Calculated properties

crystal & space group & system & theory & result \\
\hline
tetragonal Ba$_{2}$YCu$_{3}$O$_{6}$ & - & at 600 K & r²SCAN & median speed of heat-carrying phonons along the lowest-κ direction 1.8 km/s; median τ$_{ph}$ (heat carriers, lowest-κ direction) 9.7 ps \\
Bi$_{4}$Te$_{3}$Se$_{3}$ & #8 & at 300 K & r²SCAN+rVV10 & median speed of heat-carrying phonons along the highest-κ direction 1.2 km/s; median heat-carrier lifetime in the most thermally conductive direction 24 ps \\
SrCa(CO$_{3}$)$_{2}$ & #26 & at 300 K & r²SCAN & median speed of heat-carrying phonons 2.6 km/s \\
BaSb2B4O12 & C2/c & at 300 K & r²SCAN & median speed of heat-carrying phonons along the lowest-κ direction 1.8 km/s; median τ$_{ph}$ (heat carriers, lowest-κ direction) 5.1 ps \\